- strontium nickel tin nitride Sr2Ni2Sn2N [C2/m]: DFT-r2SCAN mean Bader charge (Sr) 1.40 e, mean Bader charge (Ni) -0.34 e, mean Bader charge (Sn) -0.36 e, mean Bader charge (N) -1.40 e
- Zr-Rh-Au compound Zr2RhAu3 [P4mm]: DFT-r2SCAN resistivity times mean free path along worst axis 37.0 ×10⁻¹⁶ Ω m²
- CsAuSe3 [C2/c]: r2SCAN+rVV10 rms displacement at 298 K (Cs, a) 0.198 Å, rms displacement at 298 K (Cs, b) 0.174 Å, rms displacement at 298 K (Cs, c) 0.182 Å, rms displacement at 298 K (Au, a) 0.142 Å, rms displacement at 298 K (Au, b) 0.164 Å, rms displacement at 298 K (Au, c) 0.160 Å
- cerium vanadium iodide CeVI6 [P-31m]: r2SCAN+U+rVV10 energy above hull 53 meV/atom, density 4.90 g/cm³, formation energy with spin-orbit coupling -1.064 eV/atom